Simulation summary

Calculations on La₃AlVS₇ [P6₃] with r2SCAN and HSE06 yield an elastic stiffness C11 of 108 GPa, an elastic stiffness C12 of 33.7 GPa, an elastic stiffness C13 of 48.5 GPa, an elastic stiffness C33 of 65.5 GPa and an elastic stiffness C44 of 38.5 GPa. Calculations on Ni(NO3)2·2H2O [P21/c] with r2SCAN+U+rVV10 yield an elastic stiffness C11 of 66.8 GPa, an elastic stiffness C12 of 14.4 GPa, an elastic stiffness C13 of 18.9 GPa, an elastic stiffness C22 of 50.5 GPa, an elastic stiffness C23 of 28.6 GPa and an elastic stiffness C33 of 60.3 GPa. Calculations on Ba2Sr2CaTi5O15 [Pm] with DFT-r2SCAN yield an elastic stiffness C46 of -16.8 GPa. Calculations on SrGeSe3 [C2/m] with r2SCAN+rVV10 yield an elastic stiffness C44 of 22.5 GPa, an elastic stiffness C55 of 25.4 GPa, an elastic stiffness C66 of 12.6 GPa, an elastic stiffness C15 of 7.7 GPa, an elastic stiffness C25 of 1.3 GPa and an elastic stiffness C35 of 11.2 GPa.